First-principles data

compound & space group & method & remark & result \\
\hline
BiPd$_2$Te & No. 187 & HISS & - & unit cell volume 87.09 Å³; number of formula units Z 1; volume per atom 21.77 Å³ \\
MgNa2SnTe4 & I-4 & DFT (r2SCAN) & doubtful: it relaxed to a cell whose proportions differ from the given one's by over 8% & unit cell volume 599.6 Å³; number of formula units Z 2; volume per atom 37.48 Å³ \\
HfMn3CuZn & R3m & DFT-PBEsol & - & unit cell volume (hexagonal axes, Z = 3) 229.3 Å³ \\
Cu$_3$Pt$_2$Rh$_2$ & No. 12 & PET-OMat-S (machine-learned potential) & - & unit cell volume 192.1 Å³; number of atoms in the cell 14 \\
WTaSi$_4$ & No. 22 & r²SCANh & - & unit cell volume (Z = 4) 335.0 Å³ \\
Nb$_2$Zr$_3$Si$_3$ & No. 193 & DFT-PBE & - & unit cell volume (16 atoms) 288.2 Å³ \\
MoIrCuAl6 & I4mm & PET-OMat-S (machine-learned potential) & - & unit cell volume 312.0 Å³; number of formula units Z 2 \\
Cd$_4$S$_3$Se & No. 6 & Stillinger-Weber (force field) & - & unit cell volume 204.2 Å³; number of atoms in the cell 8 \\
LaPb$_2$O$_3$I & No. 129 & HSE06+D3 & - & unit cell volume 296.9 Å³; number of atoms in the cell 14 \\
WAu5Pd2 & Fmmm & DFT (r2SCAN) & - & unit cell volume 532.4 Å³; number of formula units Z 4 \\
rock-salt ScN & Fm-3m & DFT (r2SCAN) & - & unit cell volume (8 atoms) 91.61 Å³ \\
Sc$_2$MgO$_4$ & No. 227 & PW91 & - & unit cell volume 683.2 Å³; number of formula units Z 8; volume per atom 12.20 Å³ \\
RhCaO & No. 131 & DFT (r2SCAN) & - & unit cell volume (6 atoms) 93.35 Å³ \\
Ir$_{10}$NbZr & No. 12 & HISS & - & unit cell volume 349.0 Å³; number of formula units Z 2 \\
O'3-NiNaO$_2$ & No. 12 & DFT (r2SCAN) & - & unit cell volume 78.00 Å³; number of atoms in the cell 8 \\
KCaI2Br & P1 & DFT-PBEsol & - & unit cell volume (Z = 2) 407.9 Å³; volume per atom 40.79 Å³ \\
ZrTi$_2$C$_3$ & No. 139 & DFT-PBEsol & - & unit cell volume 131.3 Å³; number of formula units Z 2 \\
PbVO$_2$ & No. 166 & hybrid DFT (HSE06) & - & unit cell volume (hexagonal axes, 12 atoms) 173.0 Å³ \\
In$_3$AuAg$_2$O$_6$ & No. 12 & r²SCAN+rVV10 & - & unit cell volume 349.7 Å³; number of atoms in the cell 24; volume per atom 14.57 Å³ \\
IrNb$_2$S$_7$ & No. 12 & r²SCAN+D4 & - & unit cell volume 750.8 Å³; number of formula units Z 4 \\
PbCdCuAgSe$_4$ & No. 82 & PET-OMat-S (machine-learned potential) & - & unit cell volume 445.9 Å³; number of formula units Z 2 \\
KP$_7$ & No. 57 & r²SCAN+rVV10 & - & unit cell volume (32 atoms) 759.7 Å³ \\
wurtzite AlAs & P63mc & DFT-PBE & - & unit cell volume (4 atoms) 94.44 Å³ \\
In$_2$Sc$_6$CN & No. 123 & SevenNet-0 (machine-learned potential) & - & unit cell volume (Z = 1) 184.5 Å³ \\